Calculated properties

## Cs-Rb-Na compound CsRb₃Na₈ (P3m1)
r²SCAN results
unit cell volume (12 atoms): 656.9 Å³

## ordered AgCd₀.₅Zn₁.₅InS₄ (P1)
r²SCAN results
cell volume: 362.7 Å³
number of atoms in the cell: 16

## strontium lanthanum rhenium oxide (SrLa₂Re₄O₁₂) (Pm)
r²SCANh results
unit cell volume (19 atoms): 243.6 Å³

## ordered Ba₀.₅Sr₀.₅AgBi (P3̄m1)
r²SCAN+rVV10 results
unit cell volume (6 atoms): 185.9 Å³